TlAg3O3 (#214) was studied in r2SCAN, where its unit-cell volume equals 1113 Å³ and its number of formula units Z equals 8.
Ba2SrRuO6 (#87) was studied in r2SCAN (remark: not the ground state), where its unit-cell volume equals 310.3 Å³ and its number of atoms in the cell equals 20.
Within r2SCAN, AgPbBr3 (P1) is found to have a unit-cell volume (Z = 1) of 184.7 Å³.
SrMg6Ga2 (#123) was studied in PBEsol, where its unit-cell volume (Z = 1) equals 208.5 Å³.